{"formula": "IrRh2Pt", "sg": "#166", "xc": "PET-OMat-S (machine-learned potential)", "unit cell volume (hexagonal axes) [Å³]": 174.6, "number of formula units Z": 3}
{"formula": "Ag3Sb", "sg": "Pmmn", "xc": "DFT (r2SCAN)", "unit cell volume (8 atoms) [Å³]": 155.8}
{"formula": "BaPd2Si", "sg": "#59", "xc": "DFT (r2SCAN)", "unit cell volume (Z = 2) [Å³]": 183.1, "volume per atom [Å³]": 22.89}
{"formula": "graphite (C)", "sg": "P63/mmc", "xc": "r2SCANh", "unit cell volume [Å³]": 36.88, "number of atoms in the cell": 4}
{"formula": "Sr2HfSnO6", "sg": "#123", "xc": "DFT (PBE)", "unit cell volume (10 atoms) [Å³]": 140.9}
{"formula": "PdW4S8", "sg": "#186", "xc": "DFT (r2SCAN)", "unit cell volume (Z = 2) [Å³]": 487.8, "volume per atom [Å³]": 18.76}
{"formula": "BaSrMg4Au2Ag2", "sg": "#38", "xc": "DFT (PBEsol)", "unit cell volume (20 atoms) [Å³]": 487.1, "volume per atom [Å³]": 24.35}
{"formula": "A15 Cr3Ir", "xc": "r2SCAN+D3", "unit cell volume (Z = 2) [Å³]": 103.0}
{"formula": "RbZn2I5", "sg": "C2", "xc": "SevenNet-l3i5 (machine-learned potential)", "unit cell volume [Å³]": 719.3, "number of formula units Z": 2}
{"formula": "CdSiNCl", "sg": "P3m1", "xc": "rev-vdW-DF2", "unit cell volume [Å³]": 144.1, "number of formula units Z": 2}
{"formula": "ScAu5Si", "sg": "P4/mmm", "xc": "SOGGA", "unit cell volume [Å³]": 121.6, "number of atoms in the cell": 7, "volume per atom [Å³]": 17.37}
{"formula": "AgGa2Ge5", "sg": "#69", "xc": "hybrid DFT (HSE06)", "remark": "doubtful: it relaxed to a cell whose proportions differ from the given one's by over 8%", "unit cell volume (32 atoms) [Å³]": 598.2, "volume per atom [Å³]": 18.69}
{"formula": "Bi2Se2ICl", "sg": "P3m1", "xc": "HSE06+D3", "unit cell volume [Å³]": 394.9, "number of formula units Z": 2}
{"formula": "Pt3VSe2Te6", "sg": "P3m1", "xc": "r2SCAN+rVV10", "unit cell volume (12 atoms) [Å³]": 297.4, "volume per atom [Å³]": 24.78}
{"formula": "CsCl-type TiFe", "xc": "DFT (r2SCAN)", "unit cell volume (Z = 1) [Å³]": 25.36, "volume per atom [Å³]": 12.68}
{"formula": "Zn3PdAg", "sg": "#15", "xc": "DFT (r2SCAN)", "unit cell volume [Å³]": 293.9, "number of formula units Z": 4}
{"formula": "B1 yttrium(III) nitride", "xc": "DFT (PBEsol)", "unit cell volume (Z = 4) [Å³]": 114.5, "volume per atom [Å³]": 14.32}
{"formula": "pyrite-type GeN2", "xc": "PET-OMAD-S (machine-learned potential)", "unit cell volume [Å³]": 102.7, "number of formula units Z": 4}
{"formula": "CdSiN2", "sg": "#122", "xc": "DFT (r2SCAN)", "unit cell volume [Å³]": 188.2, "number of formula units Z": 4}
{"formula": "Ga3AlP2As2", "sg": "#6", "xc": "DFT (PBE)", "unit cell volume [Å³]": 177.6, "number of formula units Z": 1}
{"formula": "Ra2AsI", "sg": "#166", "xc": "DFT (PBEsol)", "unit cell volume (hexagonal axes) [Å³]": 527.1, "number of formula units Z": 3}
{"formula": "NiTiTa2O8", "sg": "#35", "xc": "DFT (PBE)", "unit cell volume [Å³]": 271.7, "number of formula units Z": 2}
{"formula": "NbW3S8", "sg": "#187", "xc": "DFT (LDA)", "unit cell volume [Å³]": 205.6, "number of formula units Z": 1}
{"formula": "Co4Ni", "sg": "#87", "xc": "r2SCAN+rVV10", "unit cell volume [Å³]": 105.9, "number of formula units Z": 2}
{"formula": "Sc3Ir2PdSn3", "sg": "P-62m", "xc": "DFT (r2SCAN)", "unit cell volume (9 atoms) [Å³]": 168.6}
{"formula": "Sc2InN3", "sg": "P2/m", "xc": "PET-OMAD-S (machine-learned potential)", "unit cell volume [Å³]": 139.5, "number of atoms in the cell": 12}
{"formula": "Zr2Ti", "sg": "#139", "xc": "OFR2", "unit cell volume [Å³]": 123.6, "number of atoms in the cell": 6}
{"formula": "cubic potassium metatantalate", "xc": "DFT (LDA)", "unit cell volume [Å³]": 61.49, "number of atoms in the cell": 5}
{"formula": "MgNi2Ga", "sg": "P4/mmm", "xc": "PET-OMat-S (machine-learned potential)", "unit cell volume (4 atoms) [Å³]": 51.71}
{"formula": "Mg4SnGeO8", "sg": "#156", "xc": "MACE-MPA-0 (machine-learned potential)", "unit cell volume [Å³]": 168.1, "number of atoms in the cell": 14}
{"formula": "PdNiSi2", "sg": "P21/m", "xc": "DFT (PBE)", "unit cell volume [Å³]": 109.5, "number of formula units Z": 2}
{"formula": "In2GaAl3N6", "sg": "#156", "xc": "DFT (LDA)", "unit cell volume [Å³]": 116.2, "number of formula units Z": 1, "volume per atom [Å³]": 9.680}